Calculated properties

formula  symmetry  system  functional  remark  result
BaCr6S8  No. 148  -  r²SCAN  -  net spin moment 0.00 μB per atom
Ag2Pb2S3  No. 12  on the lattice of Na2Pb2S3  r²SCAN  -  wavenumber of the lowest-lying optical phonon at the Brillouin zone centre (negative if imaginary) -68.23 cm⁻¹
Ba3Si2Sr  No. 26  -  r²SCAN  -  centre of the most intense infrared absorption band 156 cm⁻¹; intensity of the strongest infrared line 1249 km/mol; summed IR intensity ΣI_IR 4010 km/mol; largest ω_LO among the polar modes 231 cm⁻¹
chromium titanium aluminium carbide  No. 194  double counting: fixed, bands: r2scan, kelvin: 600  r²SCAN+DMFT at 600 K with a fixed double counting  -  minimum of the magnetic-ion character at the VBM and at the CBM (DMFT, 0 if gapless or if the gap is set by a wide band) 0.00 %
Rb2Co(H2P2O7)2·2H2O  No. 2  -  r²SCAN+U  -  root-mean-square displacement of hydrogen atoms along a at 298 K 0.183 Å; square root of the b-axis mean-square displacement of H at 298 K 0.177 Å; u_rms of H along c at 298 K 0.168 Å; root-mean-square displacement of phosphorus atoms along a at 298 K 0.106 Å; square root of the b-axis mean-square displacement of P at 298 K 0.120 Å; u_rms of P along c at 298 K 0.107 Å
LiNi2Al  P4/mmm  -  PBEsol  without LO-TO splitting  highest optical phonon frequency at Γ 502 cm⁻¹
AmO4Yb  No. 166  -  r²SCAN  -  Bader volume averaged over Yb sites 11.8 Å3; Bader volume averaged over Am sites 13.9 Å3; Bader volume averaged over O sites 12.0 Å3
ScTe  P63/mmc  Sc migration by the interstitial mechanism, path: the easiest that leads in all three directions  r²SCAN on a learned potential's paths  -  3D migration barrier 2.28 eV